SevenNet-0 (machine-learned potential) predicts that Ba2CuO2F (space group R-3m) has a conventional cell volume (hexagonal axes) of 405.2 Å³ and a number of formula units Z of 3. GGA-PBEsol predicts that CoCrTe4 (space group P21/c) (remark: doubtful) has a cell volume (12 atoms) of 252.8 Å³. r²SCAN predicts that Ba2Ca4P2SbAs (space group I4mm) has a unit-cell volume of 749.5 Å³ and a number of formula units Z of 2. BEEF-vdW predicts that HfTiCSb (space group P63mc) has a unit cell volume (Z = 2) of 130.5 Å³. r²SCAN+rVV10 predicts that Al2B3N3As2 (space group R3m) has a unit cell volume (hexagonal axes, 30 atoms) of 330.6 Å³ and a volume per atom of 11.02 Å³. SevenNet-l3i5 (machine-learned potential) predicts that V2NiAl2B2 (space group Cmmm) has a cell volume of 151.1 Å³ and a number of atoms in the cell of 14. HSE predicts that Mg3H4F2 (space group C2/m) has a conventional cell volume of 545.4 Å³, a number of formula units Z of 4 and a volume per atom of 15.15 Å³. r²SCAN+rVV10 gives SiTeS4 (space group P21/c) a volume of the conventional unit cell of 586.6 Å³ and a number of formula units Z of 4.